Task: estimate the r²SCAN+U shifted to the HSE06 gap result for Li3MnV(P2O7)2 (P1).
Answer: refractive index at 589 nm (at 53° from a) 1.61, refractive index at 589 nm (at 44° from c) 1.64 and refractive index at 589 nm (at 46° from c) 1.66

Q: What does r²SCAN+U shifted to the HSE06 gap give for FrNiCoF6 (Imma)?
A: The refractive index at 589 nm (along a) is 1.65, the refractive index at 589 nm (along b) is 1.72 and the refractive index at 589 nm (along c) is 1.74.

Q: What does r²SCAN shifted to the HSE06 gap give for Cu2SiO3 (Imm2)?
A: The refractive index at 589 nm (along a) is 2.11, the refractive index at 589 nm (along b) is 2.00 and the refractive index at 589 nm (along c) is 2.15.

Task: estimate the r²SCAN+rVV10 shifted to the HSE06 gap result for C26H32CaN2O14P2 (P-1).
Answer: refractive index at 589 nm (at 45° from a) 1.56, refractive index at 589 nm (nearly perpendicular to the ac plane) 1.82 and refractive index at 589 nm (at 39° from c) 1.94